1. CsLiMgS2 (space group I-4m2): r²SCAN shear modulus 19 GPa, Young's modulus 46 GPa
2. Nb5Tl2Te2 (space group P4/nmm): GGA-PBEsol shear modulus 24 GPa, Young's modulus 63 GPa
3. FeCoB2 (space group P2_1/m): r²SCAN shear modulus 158 GPa, Young's modulus 397 GPa
4. NaBaBO3 (space group C2/m): r²SCAN shear modulus 30 GPa, Young's modulus 78 GPa